r²SCAN with HSE06 band edges run on double perovskite Sr2CaWO6 in P21/c, No. 14, lithium atom occupying a strontium lattice site finished: transition level above valence band (0/-1) = 1.33 eV, transition level below conduction band (0/-1) = 3.30 eV
HSE06 run on orthoenstatite MgSiO3, oxygen vacancy, Wyck. 8c, x/a = 0.17, y/b = 0.2, z/c = 0.72 (remark: further charges may be stable) finished: transition level above valence band (+2/0) = 3.37 eV, transition level below conduction band (+2/0) = 3.39 eV
HSE06 run on tetragonal Bi1 F1 S2 Sr1 in P4/nmm, No. 129, lanthanum atom occupying a strontium lattice site (remark: further charges may be stable; By its imaginary polar vibration the perfect crystal would distort at 0 K, and these numbers are for the undistorted form) finished: transition level above valence band (+1/0) = 1.22 eV, transition level below conduction band (+1/0) = 0.00 eV
HSE06 run on chalcopyrite MgSiP2 in I-42d, No. 122, silicon interstitial (remark: further charges may be stable) finished: transition level above valence band (+2/0) = 0.93 eV, transition level below conduction band (+2/0) = 1.07 eV
r²SCAN with HSE06 band edges run on PtSnSe in Pca21, As on Se's site finished: transition level above valence band (0/-1) = 0.01 eV, transition level below conduction band (0/-1) = 0.64 eV
r²SCAN with HSE06 band edges run on Y3CuGeSe7 in P63, Cr on Cu's site (remark: further charges may be stable) finished: transition level above valence band (+2/+1) = 1.09 eV, transition level below conduction band (+2/+1) = 0.97 eV
r²SCAN with HSE06 band edges run on CaGeO3 perovskite in Pnma, Tm on Ca's site (remark: 4f levels left out) finished: transition level above valence band (+1/0) = 3.86 eV, transition level below conduction band (+1/0) = 0.02 eV
HSE06 run on monoclinic Al2 Ge2 O7 in C2/c, No. 15, oxygen interstitial finished: transition level above valence band (+1/0) = 2.44 eV, transition level below conduction band (+1/0) = 3.18 eV, transition level above valence band (0/-2) = 2.84 eV, transition level below conduction band (0/-2) = 2.78 eV
DD-RSH-CAM run on monoclinic Bi1 La1 O4 in C2/c, No. 15, magnesium atom occupying a lanthanum lattice site (remark: further charges may be stable) finished: transition level above valence band (+3/+2) = 1.71 eV, transition level below conduction band (+3/+2) = 1.73 eV, transition level above valence band (+2/+1) = 2.01 eV, transition level below conduction band (+2/+1) = 1.42 eV, transition level above valence band (+1/-1) = 2.06 eV, transition level below conduction band (+1/-1) = 1.37 eV
HSE06 run on non-crystalline yttrium-oxygen (40 at.% Y and 60 at.% O), interstitial silver atom, site-averaged (remark: this method failed its lab check; a learned potential made the glass) finished: transition level above valence band (0/-1) = 3.49 eV, transition level below conduction band (0/-1) = 1.66 eV, transition level above valence band (+3/+1) = 1.07 eV, transition level below conduction band (+3/+1) = 4.09 eV, transition level above valence band (+1/-1) = 3.72 eV, transition level below conduction band (+1/-1) = 1.44 eV
HSE06 run on orthorhombic Ag1 C6 F5 in Cmcm, No. 63, interstitial hydrogen atom finished: transition level above valence band (+1/0) = 0.22 eV, transition level below conduction band (+1/0) = 3.77 eV, transition level above valence band (0/-1) = 2.61 eV, transition level below conduction band (0/-1) = 1.38 eV
r²SCAN with HSE06 band edges run on Mg2GaSbN4 in Pmn21, Nd on Mg's site (remark: 4f levels left out) finished: transition level above valence band (+1/0) = 2.61 eV, transition level below conduction band (+1/0) = 0.03 eV
r²SCAN with HSE06 band edges run on walstromite (BaCa2Si3O9), lithium atom occupying a calcium lattice site, crystallographic site 2i, (x, y, z) = (0.27, 0.22, 0.49) (remark: further charges may be stable) finished: transition level above valence band (0/-1) = 1.71 eV, transition level below conduction band (0/-1) = 4.80 eV
r2SCAN run on α-Al2O3 in R-3c, No. 167, magnesium–yttrium complex (Mg_Al–Y_Al) finished: transition level above valence band (+2/+1) = -0.39 eV, transition level above valence band (+1/0) = -0.10 eV, transition level above valence band (0/-1) = 0.53 eV
r²SCAN+rVV10 with HSE06 band edges run on In1 P1, tellurium atom occupying a phosphorus lattice site (remark: further charges may be stable) finished: transition level above valence band (+1/0) = 1.41 eV, transition level below conduction band (+1/0) = 0.01 eV; vs experimental value: In1 P1 (F-43m): defect level below the conduction band = 8 meV (for Te, donor), defect level below the conduction band = 7 meV (for Te, donor)
r²SCAN with HSE06 band edges run on monoclinic P2 S6 Zn1 in C2/c, No. 15, fluorine atom occupying a sulfur lattice site, Wyckoff site 8f, x = 0.11, y = 0.09, z = 0.59 finished: transition level above valence band (+1/-1) = 1.80 eV, transition level below conduction band (+1/-1) = 1.25 eV
r²SCAN+rVV10 with HSE06 band edges run on tetragonal I1 N1 Th1 in P4/nmm, No. 129, sulfur atom occupying a nitrogen lattice site (remark: further charges may be stable) finished: transition level above valence band (+1/0) = 3.67 eV, transition level below conduction band (+1/0) = 0.04 eV
r²SCAN+rVV10 with HSE06 band edges run on orthorhombic Cs1 Cu1 S4 in P212121, No. 19, chlorine atom occupying a sulfur lattice site, Wyckoff site 4a, x = 0.18, y = 0.9, z = 0.1 finished: transition level above valence band (+1/0) = 0.74 eV, transition level below conduction band (+1/0) = 2.11 eV, transition level above valence band (0/-1) = 1.40 eV, transition level below conduction band (0/-1) = 1.45 eV
HSE06 run on hexagonal Cu1 Se7 Si1 Tb3 in P63, No. 173, cobalt atom occupying a copper lattice site (remark: 4f levels left out) finished: transition level above valence band (+1/0) = 1.10 eV, transition level below conduction band (+1/0) = 1.26 eV
r²SCAN with HSE06 band edges run on rhombohedral Al4C3 in R-3m, No. 166, nitrogen atom occupying a carbon lattice site, Wyck. 6c, x/a = 0, y/b = 0, z/c = 0.22 (remark: further charges may be stable) finished: transition level above valence band (+1/0) = 2.14 eV, transition level below conduction band (+1/0) = 0.02 eV
HSE06 run on monoclinic Ag2 Hg1 S1 Sn1 Te3 in Cm, No. 8, interstitial hydrogen atom finished: transition level above valence band (+1/0) = 0.55 eV, transition level below conduction band (+1/0) = 0.00 eV
r2SCAN run on non-crystalline tungsten-oxygen (25 at.% W and 75 at.% O), phosphorus atom occupying a tungsten site, site-averaged (remark: the same calculation in HSE06 failed its lab check; a learned potential made the glass) finished: transition level above valence band (0/-1) = 0.48 eV, transition level above valence band (-1/-2) = 2.67 eV
r²SCAN with HSE06 band edges run on brannerite-type ZnV2O6 in C2/m, No. 12, holmium atom occupying a zinc lattice site (remark: further charges may be stable; 4f levels left out) finished: transition level above valence band (+1/0) = 2.82 eV, transition level below conduction band (+1/0) = 0.99 eV
r²SCAN with HSE06 band edges run on Ag2Ta4O11 in R-3c, interstitial Ta (remark: further charges may be stable) finished: transition level above valence band (+5/+4) = 2.69 eV, transition level below conduction band (+5/+4) = 1.44 eV, transition level above valence band (+4/+3) = 2.87 eV, transition level below conduction band (+4/+3) = 1.26 eV, transition level above valence band (+3/+2) = 3.44 eV, transition level below conduction band (+3/+2) = 0.69 eV